Simulation summary

PBEsol predicts that the sodium rhodium fluoride NaRhF6 (Fm-3m) has a volume of the unit cell of 576.0 Å³, a number of formula units Z of 4 and a volume per atom of 18.00 Å³.